Calculated properties

We ran rev-vdW-DF2 on Ga1 Ni1 S2 [P-3m1, trigonal] and found that its volume of the unit cell (8 atoms) is 146.4 Å³.
We ran LAK on Cu1 Ir7 [Fm-3m, cubic] and found that its unit cell volume is 461.4 Å³, its number of formula units Z is 4 and its volume per atom is 14.42 Å³.
We ran GGA-PBEsol on Be1 Cu4 Ge2 Se6 Te2 Zn1 [Pm, monoclinic] and found that its unit-cell volume (Z = 1) is 351.5 Å³.
When Hg1 Nb2 Sn1 Ti4 [Pmmm, orthorhombic] is calculated with r²SCAN, the volume of the conventional unit cell is 143.4 Å³ and the number of formula units Z is 1.
We ran rVV10 on S [C2221, orthorhombic] and found that its unit-cell volume (8 atoms) is 197.1 Å³.
When ZrRuP [Pnma] is calculated with GGA-PBEsol, the unit cell volume (Z = 4) is 179.4 Å³.
We ran PET-MAD-S 1.6 (machine-learned potential) on Pd1 Pt1 Ta2 [Cmmm, orthorhombic] and found that its unit cell volume (Z = 2) is 129.0 Å³ and its volume per atom is 16.13 Å³.
When Ge1 O4 Si1 [P21/c, monoclinic] is calculated with vdW-DF-cx, the cell volume V (12 atoms) is 106.0 Å³.
When Au3 Yb1 [Pmmn, orthorhombic] is calculated with GGA-PBEsol, the cell volume (Z = 2) is 151.1 Å³ and the volume per atom is 18.89 Å³.
We ran r²SCAN on In4GaScN6 [Cm] and found that its volume of the unit cell (24 atoms) is 352.0 Å³.
When Cd1 Mg1 S2 [P3m1, trigonal] is calculated with CHGNet 0.3.0+D3(BJ) (machine-learned potential), the conventional cell volume is 94.56 Å³, the number of formula units Z is 1 and the volume per atom is 23.64 Å³.
When Cu2 Ge2 Li3 Sc1 [I-42d, tetragonal] is calculated with GGA-PBE, the cell volume is 452.2 Å³, the number of formula units Z is 4 and the volume per atom is 14.13 Å³.
We ran GGA-PBEsol on Pt1 Ru2 Ta1 [C2/m, monoclinic] and found that its unit-cell volume is 116.3 Å³ and its number of atoms in the cell is 8.
We ran optB88-vdW on TaTi3Si3Ge [Pm] and found that its unit-cell volume (Z = 1) is 124.7 Å³.
When C1 Cr1 Mo1 Si2 Y2 [Cm, monoclinic] is calculated with HSE12+SOC, the unit cell volume (Z = 2) is 229.8 Å³ and the volume per atom is 16.41 Å³.
We ran r²SCAN on Be2 Cu1 In1 Te4 [I-42m, tetragonal] and found that its cell volume (Z = 2) is 422.1 Å³.
We ran r²SCAN on Cr1 N3 Sr2 [P-1, triclinic] and found that its unit cell volume (Z = 2) is 188.0 Å³ and its volume per atom is 15.66 Å³.
When Ga1 Ir1 V6 [Pm-3, cubic] is calculated with GGA-PBEsol, the volume of the conventional unit cell is 105.5 Å³ and the number of atoms in the cell is 8.
We ran SevenNet-l3i5 (machine-learned potential) on Sb1 Ta5 [P2/m, monoclinic] (remark: doubtful: it relaxed to a cell whose proportions differ from the given one's by over 8%) and found that its unit-cell volume is 112.2 Å³ and its number of formula units Z is 1.
We ran GGA-PBEsol on TiSi2O6 [P-31m] and found that its conventional cell volume (9 atoms) is 77.63 Å³ and its volume per atom is 8.625 Å³.
We ran PET-MAD-S 1.6 (machine-learned potential) on CdHg6Se7 [R3m] and found that its volume of the conventional unit cell (hexagonal axes) is 1246 Å³ and its number of formula units Z is 3.
When Cu3 P1 S4 [Pmn21, orthorhombic] is calculated with GGA-PBE, the unit-cell volume (16 atoms) is 284.2 Å³.
We ran GGA-PBE on Ge1 Pd4 Si1 [P-6m2, hexagonal] and found that its volume of the conventional unit cell is 89.29 Å³ and its number of atoms in the cell is 6.
We ran GGA-PBE on B2 ScAl [Pm-3m] and found that its conventional cell volume is 38.60 Å³ and its number of atoms in the cell is 2.